1. orthorhombic CdZn2Te3 in #21: DFT-PBEsol conventional cell volume 319.3 Å³, number of atoms in the cell 12, volume per atom 26.61 Å³
2. PbMgO2 in P4/nmm: MACE-MPA-0 (machine-learned potential) (remark: doubtful: it relaxed to a cell whose proportions differ from the given one's by over 8%) volume of the conventional unit cell 143.1 Å³, number of atoms in the cell 8, volume per atom 17.89 Å³
3. rhombohedral MgAsO3 in #148: SevenNet-0 (machine-learned potential) unit cell volume (hexagonal axes, 30 atoms) 331.2 Å³
4. rhombohedral Cd3Hg2SSe4 in #160: LDA+U conventional cell volume (hexagonal axes, 30 atoms) 809.7 Å³
5. Ir3CuAl4 in P2/m: MACE-MPA-0 (machine-learned potential) unit-cell volume 110.6 Å³, number of formula units Z 1, volume per atom 13.82 Å³
6. nitratine (NaNO3) in R-3c: PET-OMAD-S (machine-learned potential) volume of the unit cell (hexagonal axes, 30 atoms) 374.5 Å³
7. orthorhombic CaAgVO4 in #74: r2SCAN+U unit cell volume 373.0 Å³, number of atoms in the cell 28
8. orthorhombic AlV2O4 in #74: r2SCAN+U unit-cell volume (Z = 4) 276.6 Å³
9. InGaAl2P4 in R3m: DFT-PBEsol conventional cell volume (hexagonal axes) 516.2 Å³, number of formula units Z 3
10. hexagonal InBiO2 in #194: SCAN conventional cell volume (8 atoms) 134.2 Å³
11. rhombohedral AgSn2P in #166: DFT-r2SCAN unit cell volume (hexagonal axes, 12 atoms) 268.3 Å³, volume per atom 22.36 Å³
12. orthorhombic InB7N8 in #44: rev-vdW-DF2 unit cell volume (32 atoms) 327.1 Å³, volume per atom 10.22 Å³
13. PtTiF6 in R-3: DFT-r2SCAN unit-cell volume (hexagonal axes, 24 atoms) 328.3 Å³
14. rhombohedral LaAlO3 in R-3c: MACE-MPA-0 (machine-learned potential) unit-cell volume (hexagonal axes) 335.2 Å³, number of atoms in the cell 30
15. trigonal TeBiI in #156: r2SCAN+D3(BJ) cell volume 115.8 Å³, number of atoms in the cell 3, volume per atom 38.60 Å³
16. monoclinic TmAg2SbS4 in #3: DFT-r2SCAN unit-cell volume (8 atoms) 176.5 Å³
17. In4Sn4Bi3Sb in P-43m: r2SCAN+rVV10+SOC unit cell volume 394.8 Å³, number of atoms in the cell 12
18. trigonal Gd2BrCl3 in #156: r2SCAN+rVV10 unit-cell volume 161.4 Å³, number of atoms in the cell 6
19. hexagonal Zr4SnC2Se in #187: SevenNet-l3i5 (machine-learned potential) volume of the conventional unit cell (Z = 1) 139.9 Å³, volume per atom 17.49 Å³
20. orthorhombic RbCu2VS4 in #40: DFT-r2SCAN unit cell volume (32 atoms) 734.4 Å³
21. wurtzite MgO in P63mc: PET-OMAD-S (machine-learned potential) unit cell volume (4 atoms) 47.59 Å³
22. tetragonal Ti2Ni9Pd in #123: DFT-r2SCAN conventional cell volume 138.1 Å³, number of atoms in the cell 12, volume per atom 11.51 Å³
23. BaSrAg2P2 in P-3m1: N12 volume of the conventional unit cell (6 atoms) 141.3 Å³, volume per atom 23.54 Å³
24. Ba2Cu(AsO4)2 in C2/m: r2SCAN+U cell volume V (Z = 2) 448.8 Å³
25. TlAlSSe in R3m: PET-OMat-S (machine-learned potential) unit cell volume (hexagonal axes, Z = 3) 274.1 Å³, volume per atom 22.84 Å³
26. LaCu2Ni3 in P6/mmm: DFT (LDA) unit cell volume 82.77 Å³, number of formula units Z 1
27. monoclinic silver indium sulfide in #12: DFT-r2SCAN unit-cell volume (Z = 2) 192.2 Å³, volume per atom 24.03 Å³
28. HfTiZr2O8 in I-42m: DFT-PBEsol unit cell volume 260.7 Å³, number of formula units Z 2, volume per atom 10.86 Å³
29. tetragonal Nb3Mn4Al in #123: DFT-r2SCAN unit cell volume (8 atoms) 117.9 Å³
30. MnFe2Pd4Pt5 in Pmm2: DFT-PBEsol unit cell volume 171.0 Å³, number of atoms in the cell 12
31. Hg3CdTe4 in P-43m: DFT-r2SCAN cell volume V (8 atoms) 283.5 Å³, volume per atom 35.44 Å³
32. Cu3HfTa3O11 in C2/c: DFT-r2SCAN cell volume 856.8 Å³, number of formula units Z 4, volume per atom 11.90 Å³